| compound | symmetry | system | functional | remark | peak τ-scaled power factor σS²/τ at 300 K [×10¹⁰ W/(m K² s)] | peak τ-scaled power factor σS²/τ at 600 K [×10¹⁰ W/(m K² s)] | peak τ-scaled power factor σS²/τ at 900 K [×10¹⁰ W/(m K² s)] |
|---|---|---|---|---|---|---|---|
| titanium niobium oxide TiNb2O7 | #8 | hole transport | r2SCAN+SOC | The holes are so heavy that they may hop rather than move in bands, which the calculation assumes | 8.4 | 17 | 23 |
| B4C | #8 | hole transport | HSE06+SOC | - | 13 | 35 | 60 |
| silver tantalum telluride Ag3TaTe4 | #215 | hole transport | HSE06+SOC | - | 6.8 | 21 | 35 |
| HgSnS | Cmcm | electrons | HSE06+SOC | - | 3.4 | 7.7 | 14 |
| indium selenide In2Se3 | #44 | free carriers (electrons) | r2SCAN+SOC | The undoped crystal's own electrons and holes change the coefficient by 10 μV/K or more up to 10¹⁸ per cm³ at 900 K, and the second set's often at heavier doping and lower temperature too. Those values hang on the gap, and on giving electrons and holes the same relaxation time. r2SCAN usually makes a gap too narrow. HSE06 gives these bands a gap of 1.14 eV | 1.4 | 3.9 | 7.1 |
| MgAs2 | I4122 | electrons | HSE06+SOC | - | 8.4 | 23 | 43 |
| Cu2HgSiS4 | Pmn21 | electrons | HSE06+SOC | - | 2.0 | 6.7 | 19 |
| B4H20MgN4Na2 | #88 | hole transport | HSE06+SOC | The holes are so heavy that they may hop rather than move in bands, which the calculation assumes | 11 | 14 | 13 |